Within r²SCAN+D3, CdP₄ (cadmium tetraphosphide) (P2₁/c) is found to have a unit cell volume (Z = 2) of 202.7 Å³.

Ni₃Si (trinickel silicide) (Pm3̄m) was studied in PBE, where its unit cell volume equals 43.10 Å³ and its number of atoms in the cell equals 4.

Within r2SCAN, W₇Ta (C2/m) is found to have a unit cell volume (Z = 2) of 257.7 Å³.

Sr₃IrO₅ (C2/c) was studied in HSE06, where its unit cell volume equals 1572 Å³, its number of atoms in the cell equals 108 and its volume per atom equals 14.56 Å³.

Within PET-OMAD-S (machine-learned potential), TaAl (P3̄m1) is found to have a unit cell volume (Z = 2) of 67.68 Å³.

Within r2SCAN, CdZn₅O₆ (Cm) is found to have a unit cell volume (Z = 2) of 301.8 Å³ and a volume per atom of 12.58 Å³.

Within r²SCAN+rVV10, Bi₃B₅O₁₂ (Pnma) is found to have a unit cell volume (80 atoms) of 928.0 Å³.

Within HSEsol, SmNbO₄ (samarium niobate) (C2/c) is found to have a unit cell volume of 300.2 Å³ and a number of atoms in the cell of 24.